{"compound": "LaScPS", "space_group": "R3m", "method": "DFT-r2SCAN", "cell volume (hexagonal axes, Z = 3) [Å³]": 267.5, "volume per atom [Å³]": 22.29}
{"compound": "Fe₃O₁₀V₃", "space_group": "#1", "method": "r²SCAN+U", "cell volume [Å³]": 164.8, "number of formula units Z": 1}
{"compound": "As₃Ca₃Mg₆NSb₂", "space_group": "#157", "method": "DFT-r2SCAN", "cell volume (Z = 1) [Å³]": 362.1, "volume per atom [Å³]": 24.14}
{"compound": "Y2NiAs2", "space_group": "P63/mmc", "method": "DFT-r2SCAN", "cell volume (10 atoms) [Å³]": 206.3}
{"compound": "1T-CrTe₂", "method": "r²SCAN+rVV10", "cell volume (Z = 1) [Å³]": 78.08}
{"compound": "Lu₂O₂Se", "space_group": "#139", "method": "DFT-r2SCAN", "cell volume [Å³]": 165.7, "number of atoms in the cell": 10, "volume per atom [Å³]": 16.57}
{"compound": "Na5AuF4", "space_group": "R-3m", "method": "r²SCAN+rVV10", "cell volume (hexagonal axes) [Å³]": 406.2, "number of atoms in the cell": 30}
{"compound": "AlGaO₄Po", "space_group": "#119", "method": "SCAN+rVV10", "cell volume (14 atoms) [Å³]": 262.8}
{"compound": "HK₃Se", "space_group": "#221", "method": "rSCAN", "cell volume [Å³]": 134.4, "number of formula units Z": 1}
{"compound": "GeSi3O8", "space_group": "P3", "method": "rigid-ion Morse (force field)", "cell volume [Å³]": 211.3, "number of formula units Z": 1}
{"compound": "Ba₁₆Hf₇O₃₂W", "space_group": "#123", "method": "DFT-PBEsol", "cell volume [Å³]": 910.6, "number of atoms in the cell": 56}
{"compound": "GeSi₆", "space_group": "#160", "method": "SevenNet-0 (machine-learned potential)", "cell volume (hexagonal axes) [Å³]": 873.9, "number of atoms in the cell": 42, "volume per atom [Å³]": 20.81}
{"compound": "BBaO₃", "space_group": "#1", "method": "DFT-r2SCAN", "cell volume [Å³]": 157.3, "number of formula units Z": 2}
{"compound": "HfAlCN", "space_group": "P3m1", "method": "DFT-r2SCAN", "cell volume [Å³]": 44.69, "number of formula units Z": 1}
{"compound": "CCr₄NZn₂", "space_group": "#164", "method": "DFT-r2SCAN", "cell volume (Z = 1) [Å³]": 86.19, "volume per atom [Å³]": 10.77}
{"compound": "CrCo2Ni2", "space_group": "C2/m", "method": "DFT-HSE06", "remark": "doubtful: the cell isn't fully relaxed", "cell volume (Z = 2) [Å³]": 122.1}
{"compound": "CuO₄Sn₂Zn", "space_group": "#99", "method": "rVV10", "cell volume (8 atoms) [Å³]": 122.8, "volume per atom [Å³]": 15.35}
{"compound": "Sr2ZrOsO6", "space_group": "C2/m", "method": "DFT-r2SCAN", "cell volume (Z = 2) [Å³]": 262.2}
{"compound": "GaIn₂Zr₅", "space_group": "#140", "method": "DFT-PBEsol", "cell volume [Å³]": 669.5, "number of atoms in the cell": 32}
{"compound": "NiSi", "space_group": "P63/mmc", "method": "DFT-PBE", "cell volume (Z = 2) [Å³]": 51.44, "volume per atom [Å³]": 12.86}
{"compound": "MoP₂", "space_group": "#12", "method": "DFT-PBEsol", "cell volume (Z = 4) [Å³]": 171.9}
{"compound": "MoTa₈", "space_group": "#139", "method": "DFT-PBEsol", "cell volume [Å³]": 312.6, "number of atoms in the cell": 18, "volume per atom [Å³]": 17.36}
{"compound": "B2 MoW", "method": "DFT-r2SCAN", "cell volume [Å³]": 31.52, "number of formula units Z": 1}
{"compound": "CaBiO2Br", "space_group": "Cmcm", "method": "r²SCAN+rVV10", "cell volume [Å³]": 387.8, "number of atoms in the cell": 20}